Computed values

At the LDA+U level, LiVO2 (P4/mmm) (remark: not the ground state; doubtful) shows a unit cell volume of 33.59 Å³ and a number of formula units Z of 1.
According to DFT-PBEsol, cubic LaOH (F$\bar{4}$3m, No. 216) has a unit cell volume of 177.2 Å³ and a number of atoms in the cell of 12.
At the DFT-PBEsol level, trigonal Co$_9$AuSn$_2$ (P$\bar{3}$m1, No. 164) shows a unit cell volume of 149.7 Å³ and a number of atoms in the cell of 12.
According to BEEF-vdW, rhombohedral AuFeO$_2$ (R$\bar{3}$m, No. 166) has a unit cell volume (hexagonal axes, 12 atoms) of 155.7 Å³ and a volume per atom of 12.98 Å³.
At the DFT (r2SCAN) level, SrZnGa2S5 (Pca21) shows a unit cell volume of 1651 Å³, a number of atoms in the cell of 72 and a volume per atom of 22.93 Å³.
At the DFT-PBE level, tetragonal Pt$_2$Cu$_3$Al$_5$ (P4/mmm, No. 123) shows a unit cell volume of 140.2 Å³, a number of formula units Z of 1 and a volume per atom of 14.02 Å³.
At the EAM (force field) level, orthorhombic Ni$_2$CuAl$_3$ (Cmmm, No. 65) shows a unit cell volume (12 atoms) of 162.2 Å³ and a volume per atom of 13.51 Å³.
According to DFT (LDA), rhombohedral Sr$_2$GeI$_6$ (R$\bar{3}$m, No. 166) has a unit cell volume (hexagonal axes, 27 atoms) of 1046 Å³.
According to DFT-PBE, tetragonal ZrB$_2$ (I4$_1$/amd, No. 141) has a unit cell volume of 123.2 Å³ and a number of atoms in the cell of 12.
According to PET-MAD-S 1.6 (machine-learned potential), rhombohedral CsNa$_2$P (R$\bar{3}$m, No. 166) has a unit cell volume (hexagonal axes) of 387.0 Å³ and a number of formula units Z of 3.
At the DFT (r2SCAN) level, tetragonal Fe$_6$GeSi (P4/mmm, No. 123) shows a unit cell volume of 93.12 Å³, a number of formula units Z of 1 and a volume per atom of 11.64 Å³.
At the vdW-DF-cx level, monoclinic HfW$_3$N$_4$ (C2/m, No. 12) shows a unit cell volume (16 atoms) of 167.2 Å³.